First-principles data

Formula  Space group  Functional  Result
Hf2Co7  Fmmm  DFT-r2SCAN  crystal density 11.05 g/cm³; decomposition energy (negative if stable) 23 meV per atom; cohesion energy 5.29 eV per atom; total DOS at the Fermi energy 0.92 per eV per atom
TaTiGe2Si2  F222  DFT-PBEsol  crystal density 8.030 g/cm³; nearest-neighbor distance averaged over all atoms 2.570 Å; lattice constant a 4.877 Å; cell length b 8.414 Å; c-axis length 8.673 Å; average distance from the Ta site to its 10 nearest neighbors 2.730 Å
Ni3ZnGaGe  P-6m2  DFT-r2SCAN  crystal density 7.71 g/cm³; decomposition energy (negative if stable) 27 meV per atom; cohesion energy 3.98 eV per atom; total DOS at the Fermi energy 0.38 per eV per atom
Na5LiB2P4  P-1  r2SCAN+rVV10  crystal density 1.73 g/cm³; decomposition energy (negative if stable) 58 meV per atom; cohesion energy 3.30 eV per atom